First-principles data

K(110)/HfPdSn(110) interface / r²SCAN+rVV10 with HSE06 band edges (remark: this method failed a lab check: a barrier's change between two metals on one substrate) / Schottky barrier height for electrons: 0.30 eV / Schottky barrier height for holes: 0.28 eV
In16Co3Sc4 in P4/mmm / DFT (r2SCAN) / NN Co–In separation: 2.46 Å / nearest-neighbour spacing d(In–In): 2.87 Å / NN Sc–In separation: 3.13 Å
Fe3B4 in Immm / DFT (r2SCAN) / Re(ε) at 633 nm: 4.6 / absorptive part ε2 of the complex permittivity for 633 nm light: 18
InGaSb2(112) [zincblende (110)] with a CuInTe2(110) overlayer, coincidence cell 2 / r²SCAN+rVV10 (remark: not checked against measurements) / valence band offset ΔEv (positive if lower in InGaSb2): -0.16 eV / conduction band offset ΔEc (positive if lower in InGaSb2): 0.28 eV
Bi2RhY in I4/mmm / r²SCAN+rVV10 / Re(ε) at 633 nm: -4.6 / absorptive part ε2 of the complex permittivity for 633 nm light: 14
BiGa5Ag in P4/mmm / DFT (r2SCAN) / ρλ product along the least favorable axis: 9.94 ×10⁻¹⁶ Ω m²
ZnAl2S4(110)/LiZnN(110) interface / r²SCAN+rVV10 / interface separation energy: 1.13 J m⁻² / shortest interfacial contact distance: 1.81 Å / interface dipole: 0.36 eV
SnPbPd2Sc2Li2 in P-4m2 / r²SCAN shifted to the HSE06 gap + SOC / calculated offset of the absorption onset above the band gap: 0.45 eV / absorption threshold for vertical transitions at α = 10 μm⁻¹: 1.12 eV / optical absorption coefficient for vertical transitions at a wavelength of 589 nm: 41 per μm / η_max of an ideal 0.5 μm thick solar cell (direct transitions only): 12.2 %
Ce5Ge3C in Pm / DFT (r2SCAN) / N(EF): 1.07 per eV per atom
FeAg2F6 in C2/m / DFT (r2SCAN) / saturation magnetisation μ_0M_s: 0.38 T / DOS spin polarization at EF: 100 %
PdLi15Te8 in F-43m / DFT (r2SCAN) / bulk modulus B: 28 GPa
Tm5S7 in C2/m / DFT (r2SCAN) / dip position in the reflection spectrum: 580 nm / dip reflectance: 14 %